Calculated properties

At the r²SCAN+rVV10 level, ordered Sr$_3$BiSb$_{0.5}$P$_{0.5}$ [P2$_1$/c, #14] shows a mean atoms-in-molecules (AIM) charge on Sr of 1.39 e, a mean atoms-in-molecules (AIM) charge on Bi of -2.06 e, a mean atoms-in-molecules (AIM) charge on Sb of -2.08 e and a mean atoms-in-molecules (AIM) charge on P of -2.14 e.

At the DFT (r2SCAN) level, Pd8 Ti2 V1 [C2/m, #12] shows a mean atoms-in-molecules (AIM) charge on Ti of 1.56 e, a mean atoms-in-molecules (AIM) charge on V of 1.23 e and a mean atoms-in-molecules (AIM) charge on Pd of -0.54 e.

At the r²SCAN+U level, Fe3OF5 [Pmn21] shows a mean atoms-in-molecules (AIM) charge on Fe of 1.74 e, a mean atoms-in-molecules (AIM) charge on O of -1.22 e and a mean atoms-in-molecules (AIM) charge on F of -0.80 e.

According to r²SCAN+rVV10, Cs4RbH5 [R-3m] has a mean atoms-in-molecules (AIM) charge on Cs of 0.76 e, a mean atoms-in-molecules (AIM) charge on Rb of 0.78 e and a mean atoms-in-molecules (AIM) charge on H of -0.76 e.

According to r²SCAN+rVV10, Ba2ZnUTe5 [Cmc21] has a mean atoms-in-molecules (AIM) charge on Ba of 1.41 e, a mean atoms-in-molecules (AIM) charge on Zn of 0.53 e, a mean atoms-in-molecules (AIM) charge on U of 1.77 e and a mean atoms-in-molecules (AIM) charge on Te of -1.02 e.

At the DFT (r2SCAN) level, Cu1 Ga1 Ni2 Sc4 [R$\bar{3}$m, #166] shows a mean atoms-in-molecules (AIM) charge on Sc of 1.48 e, a mean atoms-in-molecules (AIM) charge on Ni of -1.55 e, a mean atoms-in-molecules (AIM) charge on Cu of -1.42 e and a mean atoms-in-molecules (AIM) charge on Ga of -1.39 e.

According to r²SCAN+rVV10, C$_6$H$_8$Cl$_2$CuN$_2$ [C2/m, #12] has a mean atoms-in-molecules (AIM) charge on N of -1.29 e, a mean atoms-in-molecules (AIM) charge on H of 0.08 e, a mean atoms-in-molecules (AIM) charge on Cu of 1.03 e, a mean atoms-in-molecules (AIM) charge on C of 0.36 e and a mean atoms-in-molecules (AIM) charge on Cl of -0.63 e.

At the DFT (r2SCAN) level, Dy4Si3S12 [P21/c] shows a mean atoms-in-molecules (AIM) charge on Dy of 2.00 e, a mean atoms-in-molecules (AIM) charge on Si of 2.73 e and a mean atoms-in-molecules (AIM) charge on S of -1.35 e.

According to r²SCAN+rVV10, Cr1 H8 N2 O4 [C2/m, #12] has a mean atoms-in-molecules (AIM) charge on N of -1.20 e, a mean atoms-in-molecules (AIM) charge on H of 0.51 e, a mean atoms-in-molecules (AIM) charge on Cr of 2.18 e and a mean atoms-in-molecules (AIM) charge on O of -0.96 e.

At the r²SCAN+rVV10 level, Ge3 Se4 Te1 Y8 [R$\bar{3}$m, #166] shows a mean atoms-in-molecules (AIM) charge on Y of 1.74 e, a mean atoms-in-molecules (AIM) charge on Ge of -2.12 e, a mean atoms-in-molecules (AIM) charge on Te of -1.48 e and a mean atoms-in-molecules (AIM) charge on Se of -1.52 e.

At the r²SCAN+U level, H1 Li1 O10 P3 V1 [P2/c, #13] shows a mean atoms-in-molecules (AIM) charge on Li of 0.94 e, a mean atoms-in-molecules (AIM) charge on V of 2.08 e, a mean atoms-in-molecules (AIM) charge on H of 0.67 e, a mean atoms-in-molecules (AIM) charge on P of 3.89 e and a mean atoms-in-molecules (AIM) charge on O of -1.54 e.

At the DFT (r2SCAN) level, Ir6 Pt1 Rh1 [P4/mmm, #123] shows a mean atoms-in-molecules (AIM) charge on Rh of 0.18 e, a mean atoms-in-molecules (AIM) charge on Ir of -0.01 e and a mean atoms-in-molecules (AIM) charge on Pt of -0.14 e.